[r2SCAN meta-GGA] Ca2Ir [I4/mcm]: energy above the convex hull = 53 meV/atom, E_coh per atom = 4.08 eV per atom, D(E_F) = 0.53 per eV per atom, unrenormalised electronic heat capacity coefficient = 3.72 mJ/(mol K²), density ρ = 5.99 g cm⁻³, spin-orbit-corrected formation energy per atom = -0.294 eV per atom
[r2SCAN meta-GGA] Cd2Si2As3P [C2, monoclinic]: molar heat capacity at constant volume at 50 K = 56.0 J/(mol K), molar heat capacity at constant volume at 100 K = 107.2 J/(mol K), molar heat capacity at constant volume at 200 K = 159.2 J/(mol K), molar heat capacity at constant volume at 298 K = 178.4 J/(mol K), molar heat capacity at constant volume at 600 K = 193.6 J/(mol K), molar heat capacity at constant volume at 1000 K = 197.6 J/(mol K)
[r2SCAN+rVV10] Ba3Se2S [P-3m1, trigonal]: vibrational contribution to the entropy at 50 K = 40.2 J/(mol K), vibrational contribution to the entropy at 100 K = 108.6 J/(mol K), vibrational contribution to the entropy at 200 K = 201.0 J/(mol K), vibrational contribution to the entropy at 298 K = 258.0 J/(mol K), vibrational contribution to the entropy at 600 K = 361.2 J/(mol K), vibrational contribution to the entropy at 1000 K = 437.4 J/(mol K)
[r2SCAN, harmonic, at constant volume] V12Cu3Ga4AlN4 [R3, rhombohedral]: lattice specific heat at 298 K in the harmonic approximation (r2SCAN) = 497 J/(mol K)
[r2SCAN meta-GGA] ScIrAs [P-62m]: energy above the convex hull = 25 meV/atom, E_coh per atom = 5.74 eV per atom, D(E_F) = 0.53 per eV per atom, unrenormalised electronic heat capacity coefficient = 3.75 mJ/(mol K²), density ρ = 10.53 g cm⁻³, spin-orbit-corrected formation energy per atom = -1.057 eV per atom
[r2SCAN meta-GGA] RhZn3 [P63/mmc, hexagonal]: energy above the convex hull = 30 meV/atom, E_coh per atom = 2.82 eV per atom, D(E_F) = 0.36 per eV per atom, unrenormalised electronic heat capacity coefficient = 3.40 mJ/(mol K²), density ρ = 9.24 g cm⁻³
[r2SCAN meta-GGA] Y5MgAg4 [P4/mmm, tetragonal]: energy above the convex hull = 6 meV/atom, E_coh per atom = 3.65 eV per atom, D(E_F) = 0.69 per eV per atom, unrenormalised electronic heat capacity coefficient = 16.3 mJ/(mol K²), density ρ = 6.08 g cm⁻³
[a learned potential, harmonic, on a structure that the potential relaxed and DFT didn't] beta-NaFeO2-type LiGaSe2: upper edge divided by lower edge of the lowest-frequency gap in the phonon spectrum computed with a machine-learning force field (1 without a gap) = 1.22, zero-point vibrational energy (ZPVE) from a machine-learning interatomic potential = 38.1 meV/atom, vibrational contribution to the entropy at T = 298 K (ML potential) = 126.4 J/(mol K)
[PBEsol+DMFT] Pd4NiAu [P4/mmm]: Sommerfeld coefficient = 39.858 mJ/(mol K²)
[PBEsol+DMFT] Ta5MoSi8 [Amm2]: Sommerfeld coefficient = 15.16 mJ/(mol K²)
[r2SCAN meta-GGA] BaSi2O5 [C2/c]: vibrational contribution to the entropy at 50 K = 16.8 J/(mol K), vibrational contribution to the entropy at 100 K = 47.2 J/(mol K), vibrational contribution to the entropy at 200 K = 104.8 J/(mol K), vibrational contribution to the entropy at 298 K = 152.0 J/(mol K), vibrational contribution to the entropy at 600 K = 259.2 J/(mol K), vibrational contribution to the entropy at 1000 K = 352.8 J/(mol K) [observed: BaSi2O5 (Pnma): standard entropy 153.1 J/(mol K) (298 K)]
[r2SCAN meta-GGA] Ni8GeAs2 [C2/m, monoclinic]: energy above the convex hull = 39 meV/atom, E_coh per atom = 4.45 eV per atom, D(E_F) = 0.57 per eV per atom, unrenormalised electronic heat capacity coefficient = 14.7 mJ/(mol K²), density ρ = 9.02 g cm⁻³